Calculated properties

| formula | space group | system | functional | remark | result | expt. |
|---|---|---|---|---|---|---|
| CeOs$_4$B$_4$ | P4$_2$/n | - | r2SCAN meta-GGA | - | K/μ 2.06; longitudinal sound velocity 5.71 km/s; shear-wave speed c$_s$ 3.10 km/s; average speed of sound 3.46 km/s; θ$_D$ 442 K; minimum phonon thermal conductivity 1.2 W m-1 K-1 | - |
| Ca2MnO4 | I4/mmm | on the lattice of Ca2TaO4 | r2SCAN meta-GGA | - | electronic density of states near the Fermi level (within about 0.2 eV) 0.216 states/eV per atom; degree of spin polarisation around E$_F$ -4.76 %; largest single-site spin moment (m$_{max}$) 2.692 Bohr magnetons | unstrained Ca2MnO4 (tetragonal, I4/mmm): ordered moment 2 μB (for Mn, 4.2 K) |
| WMoSe$_3$S | P3m1 | - | r2SCAN+rVV10 | - | shear modulus μ 38.0 GPa; elastic modulus (E) 92.0 GPa; Poisson's ratio (μ) 0.21; density 7.60 g/cm3; modulus of hydrostatic compression 39.6 GPa; universal elastic anisotropy (A$_U$) 4.6 | - |
| TaSeTe | P3m1 | two-dimensional (2D) nanosheet, 1L | rVV10 | - | energy of cleavage 0.5 J/m2 | - |
| Gd$_6$MoO$_{12}$(11$\bar{2}$0) surface | R$\bar{3}$ | outermost layer Gd, subsurface O, from the bulk band edges | HSE06 hybrid DFT | - | E$_{vac}$ − E$_{VBM}$ 4.7 eV | - |
| MgZrPt2Bi2 | I-42d | - | r2SCAN meta-GGA | - | bulk modulus B 107 GPa | - |
| Cu$_2$MgSiTeS$_3$ | Cm | - | TASK | - | theoretical TASK lowest direct band gap minus fundamental band gap 0.04 eV | - |
| LaIrGeN(100) surface | P4/nmm | film 8.1 angstroms in thickness | HSE06 hybrid DFT | doubtful: it includes the strain energy of another functional's geometry | surface energy per unit area 1.3 J/m2 | - |
| diamond (carbon) | - | O–P complex (O$_{\mathrm{C}}$–P$_{\mathrm{C}}$) | HSE06 hybrid DFT | - | trap level E$_t$ − E$_v$ (2+/+) 0.63 eV; trap depth E$_c$ − E$_t$ (2+/+) 4.67 eV; trap level E$_t$ − E$_v$ (+/0) 2.15 eV; trap depth E$_c$ − E$_t$ (+/0) 3.16 eV; trap level E$_t$ − E$_v$ (0/-) 2.63 eV; trap depth E$_c$ − E$_t$ (0/-) 2.68 eV | - |
| Sm3CoGaS7 | P63 | - | r2SCAN meta-GGA | 4f levels left out; 4f moments left out | rate of change of the band gap with pressure -48.8 meV/GPa; theoretical dE_g/d ln V 3.14 eV; theoretical dE_g^dir/d ln V 3.14 eV; slope of ln(magnetic moment) vs. ln(volume) -0.02; modulus of hydrostatic compression 64.4 GPa | - |
| Be$_2$TeSe | I$\bar{4}$2d | missing Te atom (v$_{\mathrm{Te}}$) | r2SCAN with HSE06 band edges | - | no. of unpaired electrons for defect charge +2 0.00; no. of unpaired electrons for defect charge +1 1; no. of unpaired electrons for defect charge 0 0.00; no. of unpaired electrons for defect charge -2 0.00 | - |
| C$_{14}$H$_{15}$NO$_3$ | P2$_1$ | - | r2SCAN+rVV10 | - | m$_e$* 11.00 mₑ | - |
| Sc$_6$PdSn$_2$ | P$\bar{6}$2m | - | r2SCAN meta-GGA | - | DOS at the Fermi level 0.68 per eV per atom | - |
| Co2Pt3Cu | P4/mmm | - | r2SCAN meta-GGA | - | magnitude of m$_s$(Co) with SOC 2.21 Bohr magnetons; net spin magnetisation including spin-orbit coupling 5.12 μB per formula unit | - |
| CuZn$_4$ | I4/m | - | r2SCAN meta-GGA | - | Cu 3d PDOS at E$_F$ (states/eV/Cu atom) 0.084; Zn 3d PDOS at E$_F$ (states/eV/Zn atom) 0.008 | - |
| TlCuTiTe$_3$ | P2$_1$/m | - | r2SCAN+rVV10 | - | zz component of the Tl electric-field-gradient tensor in its principal axis system 9.77 ×10²¹ V/m²; thallium electric field gradient (EFG) asymmetry parameter 0.06; zz component of the Cu electric-field-gradient tensor in its principal axis system 1.38 ×10²¹ V/m²; copper electric field gradient (EFG) asymmetry parameter 0.11; magnitude of e²qQ/h at the Cu site 7.36 MHz; position of the highest-frequency peak in the copper NQR spectrum 3.69 MHz | - |
| RuO2F | Pnna | - | r2SCAN meta-GGA | - | shear modulus μ 26.5 GPa; elastic modulus (E) 68.1 GPa; Poisson's ratio (μ) 0.29; density 4.74 g/cm3; modulus of hydrostatic compression 39.5 GPa; universal elastic anisotropy (A$_U$) 2.6 | - |
| HfPd$_3$Au$_2$ | Cmmm | - | r2SCAN meta-GGA | - | formation energy from the elements -0.6 eV/atom | - |
| HgGa$_4$Sb$_4$Te | R3m | - | DFT (PBEsol) | - | lowest optical-branch frequency at the BZ center (negative for an imaginary mode) 21.01 cm^-1 | - |
| Fe$_2$YO | Imma | - | HSE06 hybrid DFT | - | theoretical band gap 0.0 eV | - |
| Cd$_2$Si$_2$P$_3$As | C2 | - | DFT (PBEsol) | - | cell volume per atom 22 Å^3/atom | - |
| monoclinic TlGaSe2 | C2/c | - | HSE06, corrected for spin-orbit coupling | - | formation energy from the elements -0.6 eV/atom | - |
| Y2Ni3AuSn4 | P-4m2 | - | r2SCAN meta-GGA | - | volume-normalised absorption cross-section of a small spherical particle in water over 400–700 nm 17 μm²/μm³; volume-normalised absorption cross-section of a small spherical particle in water over 700–1350 nm 7.4 μm²/μm³ | - |
| Ca$_2$Au$_7$Zn$_{12}$ | P$\bar{6}$ | - | r2SCAN meta-GGA | - | first-neighbor distance r(Au–Zn) 2.56 Å; first-neighbor distance r(Ca–Au) 3.15 Å; first-neighbor distance r(Ca–Zn) 3.25 Å | - |